Rb2LiNF6 (space group Fm-3m); LDA; minimum optical phonon frequency ω_min at the Γ point (imaginary modes negative) -270.8 cm^-1; average ε∞ 3.147; static refractive index n(0) averaged over directions 1.774; refractive index difference ne − no 0.000
TiVO4 (space group Cmmm); PBEsol; largest atom-resolved magnetic moment 0.73 Bohr magnetons; saturation magnetization 0.19 T; absolute value of the spin polarization at EF 100 %; min(E_non-FM) − EFM 22 meV per magnetic atom
CsPbCrCl6 (space group P312); r2SCAN+U+rVV10; absolute value of eQV_zz/h at the chlorine nucleus 20.4 MHz; max. NQR freq. (Cl) 11.1 MHz
CaRh2GaSn (space group P4/nmm); r²SCAN; hyperbolic window width 0.00 eV; average interband dielectric loss factor ε″ over the 800–2500 nm band 37